Calculated properties

Within r2SCAN with spin–orbit coupling, Hf2TiPd4As4 [Pm, #6] (remark: The undoped crystal's own electrons and holes change the coefficient by 10 μV/K or more up to 10²⁰ per cm³ at 300 K, up to 10²¹ at 600 K and up to 10²¹ at 900 K, and the second set's often at heavier doping and lower temperature too. Those values hang on the overlap, and on giving electrons and holes the same relaxation time. r2SCAN can close a real gap. HSE06 gives these bands no gap) is found to have an intrinsic thermopower along the most conductive direction at 300 K of 3 uV/K, an intrinsic thermopower along the most conductive direction at 600 K of 31 uV/K, an intrinsic thermopower along the most conductive direction at 900 K of 47 uV/K, an undoped Seebeck coefficient along the second-best conducting direction at 300 K of 10 uV/K, an undoped Seebeck coefficient along the second-best conducting direction at 600 K of 17 uV/K and an undoped Seebeck coefficient along the second-best conducting direction at 900 K of 23 uV/K. CaCo2In3 [Cmcm, #63] was studied in DFT (r2SCAN), where its ΔE_f equals -0.09 eV/atom. Ni6Sb2P [P-62m, #189] was studied in DFT (r2SCAN), where its Drude plasma frequency equals 4.07 eV, its Fermi velocity v_F (rms) equals 3.58 ×10⁵ m/s, its ρ_0 × λ equals 11.9 ×10⁻¹⁶ Ω m², its lowest plasma frequency ω_p equals 4.05 eV, its maximum plasma energy ħω_p equals 4.13 eV and its electrical resistivity times electron mean free path (ρ·λ) for transport along the best axis equals 10.8 ×10⁻¹⁶ Ω m². Within DFT (r2SCAN), ScFe2BP [I4mm] is found to have a 450 nm reflectance of 49 %, a 550 nm reflectance of 50 %, a 633 nm reflectance of 52 % and a 650 nm reflectance of 52 %. Within DFT (r2SCAN), LiAcMgSe3 [P21/m] is found to have a splitting of the top two valence bands of 0.18 eV. KNaHfBr6 [P-31c, #163] was studied in r2SCAN+rVV10, where its mean atomic volume equals 33.5 A^3/atom. Within r2SCAN with HSE06 band edges, an O interstitial (O_i) in beta-sodium gallate (Δμ at the growth limit of lowest defect ΔH_f) is found to have a defect formation energy at the valence band maximum (q = +1) of 1.50 eV, a defect formation energy at the valence band maximum (q = 0) of 2.52 eV, a defect formation energy at the valence band maximum (q = -1) of 5.84 eV and a defect formation energy at the valence band maximum (q = -2) of 9.42 eV. ZrCuGeAs [P4/nmm, #129] was studied in DFT (r2SCAN), where its real part ε_1 of the complex permittivity for 633 nm light equals -0.78 and its imaginary part of the relative permittivity at 633 nm equals 27.